[HSE06] NdCuS₂ (space group P2₁/c), sulfur vacancy, crystallographic site 4e, x/a = 0.41, y/b = 0.12, z/c = 0.72 (remark: 4f levels left out): transition level above valence band (+2/0) = 1.07 eV, transition level below conduction band (+2/0) = 1.00 eV, transition level above valence band (0/-1) = 1.97 eV, transition level below conduction band (0/-1) = 0.09 eV